First-principles data

compound; symmetry; theory; result
orthorhombic germanium monoxide; Pmn21; r²SCAN+rVV10; "modulus of rigidity 27.1 GPa; E-modulus 65.4 GPa; Poisson's ratio (μ) 0.21; volumetric mass density 4.80 g/cm3; B 25.8 GPa; universal anisotropy index (5G_V/GR + KV/KR − 6) 3.6"
monoclinic barium praseodymium protactinium oxide Ba2PrPaO6; P21/c; r²SCAN; electron effective mass m* along a direction tilted 15° from the reciprocal axis a* 23 m₀
orthorhombic strontium lead titanium oxide Sr2Pb2Ti3O10; Fmm2; r²SCAN; "volumetric mass density 6.70 g/cm3; energy relative to competing phases 33 meV atom⁻¹; atomisation energy per atom 5.93 eV/atom"
rhombohedral tantalum molybdenum carbide TaMo2C2; R-3m; SevenNet-l3i5 (machine-learned potential); lowest Γ-point phonon frequency excluding acoustic modes (imaginary reported as negative) 115.5 cm^-1